KNa2Bi [Fm-3m] was studied in r2SCAN+rVV10 shifted to the HSE06 gap, where its direct absorption coefficient at 589 nm equals 12 per μm and its limiting efficiency of a 0.5-micrometre-thick solar cell based on the direct absorption spectrum equals 15.2 %.
Within r2SCAN shifted to the HSE06 gap, cubic Ba₂TbRuO₆ [Fm3̄m] is found to have a direct absorption coefficient at 589 nm of 0.00 per μm and a limiting efficiency of a 0.5-micrometre-thick solar cell based on the direct absorption spectrum of 5.5 %.
Within r2SCAN shifted to the HSE06 gap, rhombohedral Sr₇Y₆F₃₁ [R3] is found to have a direct absorption coefficient at 589 nm of 0.00 per μm.
trigonal RbKBiF₆ [P3̄1c] was studied in r2SCAN shifted to the HSE06 gap, where its direct absorption coefficient at 589 nm equals 0.00 per μm.